First-principles data

PBEsol with the coupling to phonons gives Sn2AsI2 (P-3m1) a Sommerfeld coefficient γ of 10.99 mJ/(mol K²).
PBEsol with the coupling to phonons gives ZrNb6 (I4/mmm) a Sommerfeld coefficient γ of 73.52 mJ/(mol K²).
PBEsol with the coupling to phonons gives Zr2NbCN2 (I4/mmm) a Sommerfeld coefficient γ of 6.76 mJ/(mol K²).
PBEsol with the coupling to phonons gives Li2PdP (F-43m) a Sommerfeld coefficient γ of 5.75 mJ/(mol K²).
PBEsol with the coupling to phonons predicts that YThH6 (Pm-3) has a Sommerfeld coefficient γ of 5.67 mJ/(mol K²).
PBEsol with the coupling to phonons gives Y3Sc6Tl2PbC3 (P4/mmm) a Sommerfeld coefficient γ of 13.73 mJ/(mol K²).
PBEsol with the coupling to phonons gives Ru2PdBe2 (I4/mmm) a Sommerfeld coefficient γ of 9.88 mJ/(mol K²).
PBEsol with the coupling to phonons predicts that La4Th (I4/m) has a Sommerfeld coefficient γ of 54.80 mJ/(mol K²).
PBEsol with the coupling to phonons gives RuPdBe2 (Fm-3m) a Sommerfeld coefficient γ of 5.80 mJ/(mol K²).
PBEsol with the coupling to phonons gives SrHg2 (Imma) a Sommerfeld coefficient γ of 6.58 mJ/(mol K²).
PBEsol with the coupling to phonons predicts that CaCu5-type SrPt5 has a Sommerfeld coefficient γ of 9.62 mJ/(mol K²).
PBEsol with the coupling to phonons gives BaCd (Pm-3m) a Sommerfeld coefficient γ of 4.59 mJ/(mol K²).
PBEsol with the coupling to phonons predicts that ReZn (P-6m2) has a Sommerfeld coefficient γ of 4.10 mJ/(mol K²).
PBEsol with the coupling to phonons predicts that Zr3Cd2 (I4/mmm) has a Sommerfeld coefficient γ of 14.64 mJ/(mol K²).
PBEsol with the coupling to phonons predicts that ScAlC (Cmcm) has a Sommerfeld coefficient γ of 1.04 mJ/(mol K²).
PBEsol with the coupling to phonons gives WReB (Ima2) a Sommerfeld coefficient γ of 6.21 mJ/(mol K²).
PBEsol with the coupling to phonons predicts that PdH (F-43m) has a Sommerfeld coefficient γ of 1.42 mJ/(mol K²).
PBEsol with the coupling to phonons gives YIr2BeSi (I4mm) a Sommerfeld coefficient γ of 6.89 mJ/(mol K²).
PBEsol with the coupling to phonons predicts that ZrCl (P-3m1) has a Sommerfeld coefficient γ of 7.54 mJ/(mol K²).
PBEsol with the coupling to phonons gives La2Te (I4/mmm) a Sommerfeld coefficient γ of 10.71 mJ/(mol K²).
PBEsol with the coupling to phonons predicts that SrTaN2 (R-3m) has a Sommerfeld coefficient γ of 5.48 mJ/(mol K²).
PBEsol with the coupling to phonons predicts that SrGaN (P4/nmm) has a Sommerfeld coefficient γ of 1.65 mJ/(mol K²).
PBEsol with the coupling to phonons predicts that SrPt3In2 (P6mm) has a Sommerfeld coefficient γ of 4.89 mJ/(mol K²).
PBEsol with the coupling to phonons gives LiCoSi (P4/nmm) a Sommerfeld coefficient γ of 2.15 mJ/(mol K²).
PBEsol with the coupling to phonons gives Y2H5 (P4/mmm) a Sommerfeld coefficient γ of 2.99 mJ/(mol K²).
PBEsol with the coupling to phonons predicts that Ra2PbBi2 (Immm) has a Sommerfeld coefficient γ of 11.51 mJ/(mol K²).
PBEsol with the coupling to phonons predicts that Zr3Bi (Pm-3n) has a Sommerfeld coefficient γ of 32.61 mJ/(mol K²).
PBEsol with the coupling to phonons gives Sr2GaAlSi2 (Pmm2) a Sommerfeld coefficient γ of 11.62 mJ/(mol K²).
PBEsol with the coupling to phonons gives SnP (I4mm) a Sommerfeld coefficient γ of 1.62 mJ/(mol K²).
PBEsol with the coupling to phonons predicts that Tl2PbSe3 (I4/mmm) has a Sommerfeld coefficient γ of 9.99 mJ/(mol K²).
PBEsol with the coupling to phonons predicts that ZrBeB (P63/mmc) has a Sommerfeld coefficient γ of 3.87 mJ/(mol K²).
PBEsol with the coupling to phonons gives TiMo (Imma) a Sommerfeld coefficient γ of 9.16 mJ/(mol K²).